Simulation summary

According to r2SCAN+rVV10, P-4m2 InGaAs2(100) [zincblende (110)] on I-42d ZnSnAs2(110) has a work of separation per unit area of 1.57 J/m², a shortest interfacial contact distance of 2.43 Å and an interfacial dipole energy of 0.0604 eV. At the r2SCAN+rVV10 level, Pd(001) on ZnGa2O4(001) (spinel structure) (remark: this method failed a lab check: a work of adhesion's change between two substrates) shows an interface separation energy of 1.46 J/m², an effective work of adhesion min(W_sep, 2γ_metal) of 1.46 J/m² and an equilibrium wetting angle θeq of 108 deg.